Calculated properties

Mo6AlSn in Pm-3 was studied in PBEsol, where its unit-cell volume equals 124.9 Å³ and its number of atoms in the cell equals 8.
Sc2SeS2 in No. 70 was studied in HSE06, where its unit-cell volume (Z = 16) equals 1785 Å³.
Within r2SCAN, Cu2C5NH4SBr in No. 7 is found to have a unit-cell volume of 363.2 Å³ and a number of formula units Z of 2.
Within PBEsol, Ca2Si2AsP2Br3 in No. 8 is found to have a unit-cell volume of 513.5 Å³ and a number of atoms in the cell of 20.